Crystal, Space group, Case, Theory, Result
CrTi3Se8, R-3m, -, r2SCAN+rVV10, formation energy relative to the convex hull 20 meV/atom; E_coh per atom 4.47 eV/atom; DOS at EF 0.32 per eV per atom; bare electronic specific heat coefficient γ 8.9 mJ/(mol K²); calculated density 5.16 g/cm3
Co4Cr3Fe, I4/mmm, under biaxial strain of -1.5% in the (001) plane, PBEsol+DMFT, Sommerfeld coefficient γ 32.728 mJ/(mol K²)
MnS3Y, Pnma, -, r2SCAN, phonon entropy Sph(50 K) 12.5 J/(mol K); phonon entropy Sph(100 K) 44.0 J/(mol K); phonon entropy Sph(200 K) 104.0 J/(mol K); phonon entropy Sph(298 K) 148.0 J/(mol K); phonon entropy Sph(600 K) 231.0 J/(mol K); phonon entropy Sph(1000 K) 294.0 J/(mol K)
L21 Fe2SnTi, -, -, PBEsol+DMFT, Sommerfeld coefficient γ 1.428 mJ/(mol K²)
AlNbTi, Imm2, -, PBEsol+DMFT, Sommerfeld coefficient γ 8.352 mJ/(mol K²)
SrNiCoF6, P-31c, -, r2SCAN+U, phonon entropy Sph(50 K) 19.8 J/(mol K); phonon entropy Sph(100 K) 66.6 J/(mol K); phonon entropy Sph(200 K) 159.3 J/(mol K); phonon entropy Sph(298 K) 232.2 J/(mol K); phonon entropy Sph(600 K) 378.0 J/(mol K); phonon entropy Sph(1000 K) 489.6 J/(mol K)
AlLa2Pt3Sn4, P-4m2, -, r2SCAN, formation energy relative to the convex hull 103 meV/atom; E_coh per atom 5.04 eV/atom; DOS at EF 0.35 per eV per atom; bare electronic specific heat coefficient γ 8.3 mJ/(mol K²); calculated density 9.92 g/cm3; DFT+SOC formation energy -0.870 eV/atom
Ca2In6Mg, P6/mmm, -, r2SCAN, formation energy relative to the convex hull 93 meV/atom; E_coh per atom 2.59 eV/atom; DOS at EF 0.40 per eV per atom; bare electronic specific heat coefficient γ 8.46 mJ/(mol K²); calculated density 5.65 g/cm3
In2MoO5, C2/c, -, "PET-OMat, harmonic, at constant volume, on a structure that the potential relaxed and DFT didn't", "lattice specific heat Cv at 298 K (harmonic phonons, ML potential) 158.4 J/(mol K)"
Ba3Ga3Zn, C2/m, -, r2SCAN, formation energy relative to the convex hull 53 meV/atom; E_coh per atom 2.70 eV/atom; DOS at EF 0.44 per eV per atom; bare electronic specific heat coefficient γ 7.28 mJ/(mol K²); calculated density 5.13 g/cm3
Ba7O2Sb3, I4/mmm, -, r2SCAN+rVV10, formation energy relative to the convex hull 17 meV/atom; E_coh per atom 4.28 eV/atom; DOS at EF 0.40 per eV per atom; bare electronic specific heat coefficient γ 11.3 mJ/(mol K²); calculated density 5.55 g/cm3; DFT+SOC formation energy -1.807 eV/atom
HfInTi, P4/nmm, -, PBEsol+DMFT, Sommerfeld coefficient γ 7.560 mJ/(mol K²)